{"formula": "Y₂O₄", "sg": "No. 12", "xc": "r2SCAN+rVV10", "density [g/cm³]": 5.26, "energy above competing phases [meV/atom]": -16, "cohesive energy [eV/atom]": 6.64}
{"formula": "Zn₂Hg₂STe₃", "sg": "No. 6", "case": "pressurized to 2 GPa", "xc": "PET-OMat-S (machine-learned potential)", "volume [Å³ per atom]": 29.3}
{"formula": "PtNa₂TeO₆", "sg": "No. 163", "xc": "r²SCAN", "rms displacement along one axis at 0 K (Na) [Å]": 0.062, "rms displacement along one axis at 0 K (Pt) [Å]": 0.027, "rms displacement along one axis at 0 K (Te) [Å]": 0.029, "rms displacement along one axis at 0 K (O) [Å]": 0.054}
{"formula": "Np₂CeCa₃P₆", "sg": "No. 12", "xc": "r²SCAN", "sizes of spin moments (with spin-orbit coupling, Np) [μB]": 2.97, "net spin moment (with spin-orbit coupling) [μB per formula unit]": 5.75}
{"formula": "InCu₂Sn₃", "sg": "No. 187", "xc": "GGA-PBEsol", "density of states within about 0.2 eV of the Fermi level [states/eV per atom]": 0.419, "Drude plasma energy (mean over directions) [eV]": 8.123, "Drude plasma energy (in the basal plane) [eV]": 8.442, "Drude plasma energy (along c) [eV]": 7.445, "resistivity times mean free path, ρλ (mean over directions) [10⁻¹⁶ Ω m²]": 8.729, "resistivity times mean free path, ρλ (in the basal plane) [10⁻¹⁶ Ω m²]": 8.379}
{"formula": "SnIrHo", "sg": "No. 189", "xc": "r²SCAN", "interband ε2 (3 eV)": 17, "interband ε2 (5 eV)": 10}
{"formula": "Ge₃Si₂", "sg": "No. 119", "case": "bismuth replacing silicon (site 1 of 2), site fraction 1/20", "xc": "MACE-MPA-0 (machine-learned potential)", "substitution energy [eV]": 0.96}
{"formula": "Al₂Mo₂Hf", "sg": "No. 127", "xc": "r²SCAN", "interband ε2 (3 eV)": 21, "interband ε2 (5 eV)": 10}
{"formula": "Al₂Li₂SSe₃", "sg": "No. 5", "xc": "GGA-PBEsol", "remark": "without LO-TO splitting", "top optical phonon [cm⁻¹]": 411}
{"formula": "PuLi₂Cl₆", "sg": "No. 136", "xc": "r2SCAN+U", "mean Bader basin volume (Li) [Å³]": 3.8, "mean Bader basin volume (Pu) [Å³]": 18.1, "mean Bader basin volume (Cl) [Å³]": 32.0}
{"formula": "Pd₃Ge₄(11-20) slab", "sg": "No. 166", "case": "7.9 Å thick layer", "xc": "r²SCAN", "mean distance to the nearest neighbour [Å]": 2.474, "distance between the film's outermost nuclei [Å]": 6.334, "shortest distance between two atoms [Å]": 2.418}
{"formula": "Ru₂ZrO₆", "sg": "No. 31", "xc": "r²SCAN", "net moment [μB per atom]": 0.00}